We ran r2SCAN on YNi5P2 (Immm) and found that its log-log slope of magnetic moment versus volume is 4.66 and its B is 175 GPa.
We ran r2SCAN on GdNi2B2C (I4/mmm) and found that its log-log slope of magnetic moment versus volume is 0.09 and its B is 190 GPa.
When VNi3Rh (Cm) is calculated with r2SCAN, the log-log slope of magnetic moment versus volume is 3.07 and the B is 232 GPa.
When Zr6CoAl2 (P-62m) is calculated with r2SCAN, the log-log slope of magnetic moment versus volume is 4.93 and the B is 109 GPa.
We ran r2SCAN on YCo5 (P6/mmm) and found that its log-log slope of magnetic moment versus volume is 0.55 and its B is 147 GPa.
When Sr9Sn3N2 (P-3m1) is calculated with r2SCAN, the log-log slope of magnetic moment versus volume is 0.02 and the B is 34.5 GPa.
When half-Heusler TiIrSn is calculated with r2SCAN, the log-log slope of magnetic moment versus volume is 0.92 and the B is 157 GPa.
When HoCo6Ge6 (P6/mmm) is calculated with r2SCAN (remark: 4f moments left out), the log-log slope of magnetic moment versus volume is 8.53 and the B is 145 GPa.
We ran r2SCAN+rVV10 on Y6SnSb2 (P-62m) and found that its log-log slope of magnetic moment versus volume is 1.52 and its B is 64.2 GPa.
When Sc4Hf3Zr2 (P3m1) is calculated with r2SCAN, the log-log slope of magnetic moment versus volume is -0.25 and the B is 77.1 GPa.
When Cr2Mn3Ga (P4/mmm) is calculated with r2SCAN, the log-log slope of magnetic moment versus volume is 0.90 and the B is 76.4 GPa.
When Mg2NiAuN (P4/mmm) is calculated with r2SCAN, the log-log slope of magnetic moment versus volume is 0.86 and the B is 112 GPa.
When Zr3VPd12 (P4/mmm) is calculated with r2SCAN, the log-log slope of magnetic moment versus volume is 0.89 and the B is 183 GPa.
When V6Rh5Ir (C2/m) is calculated with r2SCAN, the log-log slope of magnetic moment versus volume is 5.70 and the B is 238 GPa.
We ran r2SCAN on V10Ge7 (P-31m) and found that its log-log slope of magnetic moment versus volume is 8.53 and its B is 123 GPa.
When TaTe2 (R3m) is calculated with r2SCAN+rVV10, the log-log slope of magnetic moment versus volume is 1.51 and the B is 29.5 GPa.
We ran r2SCAN on MgTaCoRu (F-43m) and found that its log-log slope of magnetic moment versus volume is 8.86 and its B is 177 GPa.
We ran r2SCAN on YCoRhGe2 (I-4m2) and found that its log-log slope of magnetic moment versus volume is 2.66 and its B is 128 GPa.
When WFe3Al2 (P4/mmm) is calculated with r2SCAN, the log-log slope of magnetic moment versus volume is 1.68 and the B is 151 GPa.
When SrNi3Rh4O12 (Im-3) is calculated with r2SCAN+U, the log-log slope of magnetic moment versus volume is 1.23 and the B is 214 GPa.
When bilayer iridate Sr3Ir2O7 (I4/mmm) is calculated with r2SCAN, the log-log slope of magnetic moment versus volume is 1.19.
When Sc6AuIn5 (Cmmm) is calculated with r2SCAN, the log-log slope of magnetic moment versus volume is 0.99 and the B is 76.8 GPa.
We ran r2SCAN+rVV10 on Y5Ga2Bi2 (Cmce) and found that its log-log slope of magnetic moment versus volume is 0.09 and its B is 64.6 GPa.
We ran r2SCAN on Ba2YTiO6 (Fm-3m) and found that its log-log slope of magnetic moment versus volume is 0.41 and its B is 138 GPa.